Calculated properties

With LDA, we obtain for magnetoplumbite (PbFe$_{12}$O$_{19}$) a volume of the conventional unit cell (64 atoms) of 567.7 Å³.

With PBEsol, we obtain for S (Pm$\bar{3}$m, #221) a volume of the conventional unit cell of 16.43 Å³, a number of atoms in the cell of 1 and a volume per atom of 16.43 Å³.

With MACE-MPA-0 (machine-learned potential), we obtain for Pt3Au2Cu (C2/m) a unit cell volume of 189.3 Å³ and a number of formula units Z of 2.

With PET-OMat-S (machine-learned potential), we obtain for CaBrCl (P2/m, #10) a unit cell volume (6 atoms) of 190.3 Å³ and a volume per atom of 31.71 Å³.

Calculations on FeGe$_2$ (I4/mcm, #140) with rev-vdW-DF2 yield a unit cell volume of 169.8 Å³ and a number of formula units Z of 4.

With r2SCAN, we obtain for Sr$_3$In$_3$Ga$_8$ (Immm, #71) a cell volume of 646.5 Å³ and a number of atoms in the cell of 28.

With r2SCAN, we obtain for K2Li2ZrSe4 (C222) a unit cell volume (Z = 2) of 494.6 Å³.

Calculations on Li$_4$TiO$_4$ (Cmcm, #63) with rigid-ion Morse (force field) yield a volume of the conventional unit cell of 364.7 Å³ and a number of atoms in the cell of 36.